{"compound": "ZnPtHf2", "space_group": "Amm2, orthorhombic", "method": "r2SCAN", "density of states at the Fermi level [per eV per atom]": 0.71}
{"compound": "GaAu2TlS4", "space_group": "I-4, tetragonal", "method": "r2SCAN with spin-orbit coupling", "E_inv (r2SCAN, negative for inverted bands) [eV]": -0.54}
{"compound": "AlMn3Y2", "space_group": "R-3m, rhombohedral", "method": "r2SCAN", "remark": "metallic, and in good metals electrons carry most of the heat", "Pugh's ratio B/G": 1.30, "longitudinal sound velocity vL [km/s]": 5.07, "transverse speed of sound [km/s]": 3.12, "vm [km/s]": 3.45, "characteristic Debye temperature Θ [K]": 376, "lower limit of lattice thermal conductivity [W/(m K)]": 0.85}
{"compound": "Ba5AcS6", "space_group": "C2/m", "method": "r2SCAN+rVV10", "CIELAB lightness L*": 38, "CIELAB a* (+ red, − green)": -2, "CIELAB b*": -9, "CIELAB chroma": 9}
{"compound": "Cs2P3(111) covered by Pt(100)", "method": "r2SCAN+rVV10 with HSE06 band edges", "remark": "this method failed a lab check: a barrier's change between two metals on one substrate", "Schottky barrier to the conduction band [eV]": 0.33, "Schottky barrier to the valence band [eV]": 1.06}
{"compound": "PtRhNiV", "space_group": "I-4m2, tetragonal", "method": "r2SCAN", "bandwidth of the spin-wave dispersion [meV]": 166, "maximum magnon velocity v_max [km/s]": 48, "minimum magnon velocity v_min [km/s]": 34}
{"compound": "CaGa4O7(100) covered by Mg(0001)", "method": "r2SCAN+rVV10 with HSE06 band edges", "remark": "this method failed a lab check: a barrier's change between two metals on one substrate", "Schottky barrier to the conduction band [eV]": 0.02, "Schottky barrier to the valence band [eV]": 4.46}
{"compound": "cubic CaSiO3 perovskite", "space_group": "Pm-3m, cubic", "method": "HSE06", "calculated minimum direct energy gap [eV]": 6.915}